Q: What does DFT-r2SCAN give for Ba3Al10TiO20 [C2/m, No. 12]?
A: The electronic permittivity is 3.15, the ionic permittivity is 8.34, the refractive index is 1.78, the birefringence is 0.055, the reflectance below the gap is 0.078 and the electronic polarisability is 42.0 Å³ per formula unit.

Task: estimate the DFT-HSE06 result for AgNiF3 [Cmcm, No. 63].
Answer: electronic permittivity 2.82, refractive index 1.68, birefringence 0.040, reflectance below the gap 0.064 and electronic polarisability 5.43 Å³ per formula unit

Q: What does DFT-r2SCAN give for LiB6C [Amm2, No. 38]?
A: The electronic permittivity is 7.10, the ionic permittivity is 1.35, the refractive index is 2.66, the birefringence is 0.469, the reflectance below the gap is 0.206 and the electronic polarisability is 9.51 Å³ per formula unit.

Task: estimate the DFT-r2SCAN result for Cu2SiSe3 [P31, No. 144].
Answer: electronic permittivity 10.17